formula	space group	system	functional	average binding energy of inserted N [eV]
V$_3$Re	Fm$\bar{3}$m	element: N	r2SCAN meta-GGA	1.18